compound; space group; case; functional; remark; r²SCAN co-adsorption energy of adjacent H2S fragments [eV]
orthorhombic SrNi3B; Imma; (011)-oriented surface; r²SCAN; on (011), next to Ni and Sr; -3.04